Compound; Symmetry; Functional; Result
HfPt12In3; P4/mmm; r2SCAN; states at Fermi level with spin-orbit coupling 0.56 per eV per atom
Pd1 Sc1 Zr1; #63; r2SCAN; states at the Fermi level 0.74 per eV per atom